Computed values

BaSi6ON8 in Imm2 by r²SCAN => Fröhlich coupling constant α_h 4.5, Fröhlich coupling constant α_e 3.0